Q: What does r2SCAN+SOC give for ZrO2 (Pnma)?
A: The valence-band spin splitting Δ_v is 0.00 meV, the spin-splitting coefficient α_VB is 0.00 eV Å, the spin splitting of the conduction band is 0.00 meV and the conduction-band spin-splitting constant α is 0.00 eV Å.

Task: estimate the r²SCAN result for ScRhPt6 (P4/mmm, No. 123).
Answer: magnetic polarization J 0.22 T and electron spin polarisation at ε_F -29 %

Q: What does r2SCAN+rVV10 give for Mg2In2S5 (R3m)?
A: The VB1–VB2 splitting is 0.12 eV.

Task: estimate the r2SCAN+rVV10 result for a-(TiO2)0.9(GeO2)0.1 (remark: a learned potential made the glass).
Answer: mass density ρ_m 4.015 g/cm^3, elastic modulus 119.504 GPa, mean cation coordination number 5.545, average bond length 1.924 Å and formation energy -3.124 eV/atom

Task: estimate the r2SCAN+rVV10 result for RbAgSeCl6 (P312).
Answer: effective mass of electrons 3.60 m₀

Q: What does PBEsol give for AlBN2 (P-4m2, No. 115)?
A: The lowest zone-centre optic mode frequency (negative when imaginary) is 423.5 cm-1, the mean κ_lat (T = 300 K) is 119.5 W m-1 K-1, the κ_L perpendicular to c at 300 K is 126.5 W m-1 K-1 and the isotropic average of the lattice thermal conductivity tensor at 300 K in the absence of isotopic disorder is 122.5 W m-1 K-1.

Q: What does r2SCAN+rVV10 give for Ba2Rh2Sb (C2/c)?
A: The heat of formation is -0.63 eV/atom.

Task: estimate the r2SCAN+rVV10 with HSE06 band edges result for the TiO2 (110) [P4_2/mnm]/Zn2SnO4 (001) [spinel (100)] heterojunction.
Answer: valence band offset (TiO2 relative to Zn2SnO4) 0.399 eV and conduction band offset (TiO2 relative to Zn2SnO4) 0.958 eV

Q: What does r²SCAN give for a random solid solution of Nb1.25Mo0.75O5 (C2/c, No. 15)?
A: The heat of formation is -2.56 eV/atom.

Q: What does r2SCAN+rVV10 give for a (110) slab of Ag2InGaTe2Se2 (C2, No. 5) (top layer Se, then Ga, from the bulk band edges)?
A: The surface electron affinity (EA) is 4.89 eV.

Task: estimate the r²SCAN result for Ca3Au2 (P4/mbm, No. 127).
Answer: Ca 3d PDOS at E_F (states/eV/Ca atom) 0.57 and Au 5d PDOS at E_F (states/eV/Au atom) 0.042

Q: What does r²SCAN give for a single platinum impurity atom in L10 MnIr (P4/mmm, No. 123) (remark: it replaces Ir)?
A: The E_sol at the solubility limit is 0.28 eV and the volume change is 2.1 Å³ per solute atom.

Q: What does PBEsol give for BaInAlGe2 (P3m1, No. 156) (remark: doubtful)?
A: The basal-plane Drude plasma energy ħω_p is 1.970 eV.

Q: What does r²SCAN give for Mg4N2S (Cmcm)?
A: The elastic constant C11 is 252 GPa, the elastic constant C12 is 26.4 GPa, the elastic constant C13 is 32.9 GPa, the elastic constant C22 is 222 GPa, the elastic constant C23 is 67.9 GPa and the elastic constant C33 is 200 GPa.

Task: estimate the r²SCAN result for SrLaPt2Ge4 (Amm2).
Answer: imaginary part of the dielectric constant due to interband transitions at 3 eV 11 and imaginary part of the dielectric constant due to interband transitions at 5 eV 7.4

Q: What does HSE06+SOC give for PtGeSe (Pca2_1, No. 29)?
A: The S_a (undoped, 600 K) is -188 μV K⁻¹, the S_a (undoped, 900 K) is -130 μV K⁻¹, the undoped thermopower at 600 K with ∇T along b is 23 μV K⁻¹, the undoped thermopower at 900 K with ∇T along b is 4 μV K⁻¹, the Seebeck coefficient along c at zero doping and T = 600 K is -405 μV K⁻¹ and the Seebeck coefficient along c at zero doping and T = 900 K is -257 μV K⁻¹.